Calculated properties

r²SCAN+rVV10 gives NiPSe₃ (nickel phosphorus triselenide) [R-3] a B/G ratio of 1.63, a vl of 3.58 km/s, a vt of 2.08 km/s, an average speed of sound of 2.30 km/s, a Debye temperature of 247 K and a minimum lattice contribution to the thermal conductivity of 0.56 W/(m·K).

r²SCAN+U gives ScMoO₄ [Pbcn] (600 K) a median mean free path of heat carriers of 11 nm, a median heat-carrier speed of 3.5 km/s and a median relaxation time τ of the heat carriers of 2.9 ps.

HSE06 hybrid DFT predicts that Ir₄Cd₃Si [Fmmm] has a mean density of states in a window of roughly ±0.4 eV centred on EF of 0.265 states/eV per atom.

r²SCAN with hybrid band edges gives amorphous Si0.5Y0.5O1.5N0.17 on GaN (remark: a learned potential made the glass) a valence band offset (VBO, hole barrier) of 0.633 eV.

r²SCAN+rVV10 with HSE06 band edges predicts that the YB₂ (11-20) [P6/mmm]/AgInS₂ (110) [I-42d] contact (remark: this method failed a lab check: a barrier's change between two metals on one substrate) has an n-type barrier height of 0.01 eV and a p-type barrier height of 1.44 eV.

MS1 predicts that Ag₇In [Fm-3m] has an atomic volume of 17.5 A^3/atom.

GGA-PBEsol gives Be2SnGeP4 [I-4] (-0.5% biaxial strain in the (001) plane) a lowest Γ-point phonon frequency excluding acoustic modes (imaginary reported as negative) of 111.1 1/cm.

r²SCAN+rVV10 predicts that LaNdMn2As2Te2 [Pmm2] has a mass per unit volume of 6.15 g/cm^3 and an energy above the convex hull of competing phases of 11 meV/atom.